CsTa3Te3 (P63/m) by r²SCAN+rVV10 → total magnetic moment per formula unit 0.00 μB
CaCoNiSn2 (I-4m2) by r2SCAN meta-GGA (remark: another spin order may be lower) → total magnetic moment per formula unit 1.33 μB
Rb₂LiVS₄ (rubidium lithium vanadium sulfide) (Fddd) by r²SCAN+rVV10 → total magnetic moment per formula unit 0.00 μB
FeTa₂S₆ (iron tantalum sulfide) (P3̄1m) by r2SCAN meta-GGA (remark: the magnetic order is undecided) → total magnetic moment per formula unit 0.00 μB
L12 PtNi₃ (Pm3̄m) by r²SCAN+rVV10 → total magnetic moment per formula unit 2.85 μB
NiPt₁₅Zn₄ intermetallic (P4/mmm) by r2SCAN meta-GGA → total magnetic moment per formula unit 0.00 μB
Ba₂AmSnO₆ (barium americium tin oxide) (Fm3̄m) by r2SCAN meta-GGA → total magnetic moment per formula unit 5.0 μB
V₂Pd₅Pt intermetallic (I4/mmm) by WC (remark: another spin order may be lower) → total magnetic moment per formula unit 2.44 μB
NaNiO2 (C2/c) by r²SCAN+U → total magnetic moment per formula unit 0.00 μB
Mn₃FeGaSe₆ (manganese iron gallium selenide) (P6₃) by r2SCAN meta-GGA → total magnetic moment per formula unit 0.00 μB
Li₃BaCd₆ intermetallic (P6/mmm) by r2SCAN meta-GGA → total magnetic moment per formula unit 0.00 μB
Cu₂MoBr₆ (copper molybdenum bromide) (R3̄) by rVV10+SOC → total magnetic moment per formula unit 2.00 μB
CeCo₃B₂ (cerium cobalt boride) (P6/mmm) by LAK → total magnetic moment per formula unit 0.01 μB
Cd3Mn3S2Se4 (P-3m1) by vdW-DF-cx (remark: not the ground state) → total magnetic moment per formula unit 13.73 μB
CsPuBS₄ (P1̄) by r2SCAN meta-GGA → total magnetic moment per formula unit 0.00 μB
InIrO₄ (indium iridium oxide) (Cmmm) by r2SCAN meta-GGA → total magnetic moment per formula unit 0.00 μB
PbBI₅ (P4/n) by r²SCAN+rVV10 → total magnetic moment per formula unit 0.00 μB
CaLa₁₂Ni₆ intermetallic (Im3̄) by r²SCAN+rVV10 → total magnetic moment per formula unit 1.82 μB
HfSeS₂ (P2₁/m) by r²SCAN+D4 → total magnetic moment per formula unit 0.00 μB
SrLaCuS3 (Pnma) by HSE06 hybrid DFT → total magnetic moment per formula unit 0.00 μB
Cs₂MnI₆ (cesium manganese iodide) (Fm3̄m) by r²SCAN+U+rVV10 → total magnetic moment per formula unit 3.05 μB
PdFeCo₃Ni₃ intermetallic (P4mm) by DFT (PBEsol) (remark: doubtful; another spin order may be lower) → total magnetic moment per formula unit 10.16 μB
Co7Al (Fm-3m) by DFT (PBEsol) → total magnetic moment per formula unit 9.58 μB
DyNi2Si (R-3m) by r2SCAN meta-GGA (remark: 4f moments left out) → total magnetic moment per formula unit 0.00 μB
U₃N₂Te₂ (I4/mmm) by DFT (PBE) → total magnetic moment per formula unit 7.90 μB
CuSiPS (R3m) by r2SCAN meta-GGA → total magnetic moment per formula unit 0.00 μB
Cr5Si (Cmmm) by r2SCAN meta-GGA → total magnetic moment per formula unit 0.00 μB
Cu₈O₇ (copper oxide) (I4̄m2) by r²SCAN+U → total magnetic moment per formula unit 0.00 μB
Ag₅Hg₄P₈Cl₅ (C2/m) by r²SCAN+rVV10 → total magnetic moment per formula unit 0.00 μB
CaY₂O₄ (calcium yttrium oxide) (Pnma) by HSE06 hybrid DFT → total magnetic moment per formula unit 0.00 μB
NaSrNi₂O₆ (sodium strontium nickel oxide) (P6̄m2) by r2SCAN meta-GGA (remark: the magnetic order is undecided) → total magnetic moment per formula unit 1.0 μB
TiNbCo₄Al₂ intermetallic (R3̄m) by r2SCAN meta-GGA → total magnetic moment per formula unit 3.00 μB